DFT results

RbPbF3 [R3c]
functional: r²SCAN+rVV10
density ρ: 5.84 g/cc
formation energy ΔE_cp relative to the most competing phases: 24 meV per atom
E_coh: 4.03 eV per atom

Pd2InTe [Fm-3m]
functional: r²SCAN+rVV10
density ρ: 10.02 g/cc
formation energy ΔE_cp relative to the most competing phases: 254 meV per atom
E_coh: 3.76 eV per atom
D(E_F): 0.56 per eV per atom

CaCo2SiO6 [Pm]
functional: r²SCAN+U
density ρ: 5.10 g/cc
formation energy ΔE_cp relative to the most competing phases: 231 meV per atom

Fe2Se3 [Cc]
functional: BEEF-vdW
density ρ: 4.65 g/cc

Cs2TeI6 [P-3m1]
functional: r²SCAN+rVV10
density ρ: 4.78 g/cc
formation energy ΔE_cp relative to the most competing phases: 37 meV per atom
E_coh: 2.34 eV per atom
lab value: Cs2TeI6 (cubic, Fm-3m): density 4.7 g/cm³

α-MnTe [P63/mmc]
functional: r2SCAN
density ρ: 6.19 g/cc
E_coh: 3.31 eV per atom
lab value: density 6.2 g/cm³ (hexagonal), cohesive energy 585 kJ/mol, or 3.03 eV per atom (heats of formation)

Li3ZnF5 [I41], no spin
functional: r²SCAN+U
density ρ: 3.42 g/cc

ScZrPt [P4/nmm]
functional: r2SCAN
density ρ: 8.19 g/cc
E_coh: 5.93 eV per atom
D(E_F): 0.811 per eV per atom

Lu2Ir6B [P4/mmm]
functional: r2SCAN
density ρ: 18.55 g/cc
E_coh: 7.08 eV per atom
D(E_F): 0.54 per eV per atom

PbSn11N16 [P-4m2]
functional: HSE06
density ρ: 7.83 g/cc
formation energy ΔE_cp relative to the most competing phases: 300 meV per atom

ZnIn2SnN4 [Pmn21]
functional: r2SCAN
density ρ: 6.72 g/cc
formation energy ΔE_cp relative to the most competing phases: 6 meV per atom
E_coh: 3.67 eV per atom

Ba2Au [Pnma]
functional: r2SCAN
density ρ: 6.53 g/cc
formation energy ΔE_cp relative to the most competing phases: 45 meV per atom
E_coh: 3.02 eV per atom
D(E_F): 1.14 per eV per atom

Zr2Cd [I4/mmm]
functional: r2SCAN
density ρ: 7.34 g/cc
formation energy ΔE_cp relative to the most competing phases: -6 meV per atom
E_coh: 4.28 eV per atom
D(E_F): 0.87 per eV per atom

TiRh6SiB3 [P-6m2]
functional: r2SCAN
density ρ: 9.31 g/cc
formation energy ΔE_cp relative to the most competing phases: 193 meV per atom
E_coh: 5.98 eV per atom
D(E_F): 0.57 per eV per atom

RhIrO4 [Cmmm]
functional: r2SCAN
density ρ: 9.47 g/cc
formation energy ΔE_cp relative to the most competing phases: -8 meV per atom
E_coh: 4.97 eV per atom

Sr2AlSbO6 [C2/m]
functional: r2SCAN
density ρ: 5.94 g/cc
formation energy ΔE_cp relative to the most competing phases: -28 meV per atom
E_coh: 5.46 eV per atom

NbI3Br2 [P63/mmc]
functional: optB86b-vdW
density ρ: 4.10 g/cc

L12 CrPt3 [Pm-3m]
functional: PBE
density ρ: 17.65 g/cc
formation energy ΔE_cp relative to the most competing phases: -47 meV per atom
E_coh: 5.43 eV per atom
D(E_F): 1.37 per eV per atom

Cs3Li2Mn3Se6 [F222]
functional: r2SCAN
density ρ: 4.40 g/cc
E_coh: 3.37 eV per atom
D(E_F): 0.308 per eV per atom

Sr(NO2)2 [P1]
functional: r2SCAN
density ρ: 2.82 g/cc
formation energy ΔE_cp relative to the most competing phases: 142 meV per atom
E_coh: 4.35 eV per atom
lab value: Sr(NO2)2 (phase not stated): density 2.8 g/cm³ (298 K)

P2O2F4 [Cc]
functional: r²SCAN+D4
density ρ: 2.31 g/cc

NaTlSe2 [R-3m]
functional: r2SCAN
density ρ: 6.298 g/cc
avg. NN distance r_NN: 2.901 Å
unit-cell parameter a: 4.095 Å
c lattice constant: 20.98 Å
average distance from the Se site to its 6 nearest neighbors: 2.943 Å

Tl4HfS4 [I41/a]
functional: PBE
density ρ: 6.14 g/cc
formation energy ΔE_cp relative to the most competing phases: 47 meV per atom
E_coh: 3.72 eV per atom

W2KrS4 [P-6m2]
functional: r²SCAN+rVV10
density ρ: 5.67 g/cc
formation energy ΔE_cp relative to the most competing phases: 32 meV per atom
E_coh: 4.93 eV per atom